DFT results

Q: What does r²SCAN+rVV10 give for amorphous Sb29Te71 (remark: a learned potential made the glass)?
A: The mass per unit volume is 5.87 g cm⁻³.

Q: What does r2SCAN give for trigonal PuCmFe4 (P-3m1)?
A: The theoretical density is 11.85 g cm⁻³, the decomposition energy ΔEd (compound minus competing phases) is 38 meV/atom, the cohesive energy (E_coh) is 4.25 eV atom⁻¹ and the electronic DOS g(EF) is 1.23 per eV per atom.